Computed values

I41/amd LuVO4(100) on P-3m1 HfS2(0001) was studied in r²SCAN+rVV10 with HSE06 band edges, where its valence band offset of LuVO<sub>4</sub> with respect to HfS<sub>2</sub> equals -1.51 eV and its conduction band offset of LuVO<sub>4</sub> with respect to HfS<sub>2</sub> equals 1.06 eV.
Within r2SCAN meta-GGA, the (100) MnRh<sub>2</sub>Sb surface in #139 (slab thickness = 4.1 Å) is found to have an average distance from each atom to its closest neighbor of 2.610 Å, a distance between the top and bottom atomic planes of the slab of 2.311 Å and a smallest interatomic separation of 2.603 Å.
B2 ZrCo in Pm-3m was studied in r2SCAN meta-GGA, where its average on-site IFC (Zr) equals 155 N/m and its average on-site IFC (Co) equals 93 N/m.
Within r²SCAN+U, KLiMn2Si4O12 in C2/m is found to have a F<sub>vib</sub>(50 K) of 88 meV per atom, a F<sub>vib</sub>(100 K) of 87 meV per atom, a F<sub>vib</sub>(200 K) of 80 meV per atom, a F<sub>vib</sub>(298 K) of 67 meV per atom, a F<sub>vib</sub>(600 K) of -5 meV per atom and a F<sub>vib</sub>(1000 K) of -153 meV per atom.
Within r2SCAN meta-GGA, NbNi<sub>6</sub>Zn in #123 is found to have a N_4d(E<sub>F</sub>) of Nb in states/(eV·Nb atom) of 0.21, a N_3d(E<sub>F</sub>) of Ni in states/(eV·Ni atom) of 0.60 and a N_3d(E<sub>F</sub>) of Zn in states/(eV·Zn atom) of 0.008.
The (001) surface of Fe9Ga in P4/m was studied in r2SCAN meta-GGA, where its surface formation energy equals 2.26 J/m².
BiN<sub>2</sub>F<sub>5</sub> in #71 was studied in r²SCAN and r²SCAN+rVV10, where its total (electronic + ionic) dielectric constant equals 4.6.
MgBe4Se2S3 in C2 was studied in r²SCAN+rVV10, where its ΔE<sub>f</sub> equals -1.16 eV per atom.